Calculated properties

With OFR2, we obtain for orthorhombic GaAlTa₄ (Cmmm) a density of states within about 0.2 eV of the Fermi level of 0.870 states/eV per atom.
Calculations on cubic Ag₄ZnCa (F4̄3m) with WC yield a density of states within about 0.2 eV of the Fermi level of 0.506 states/eV per atom.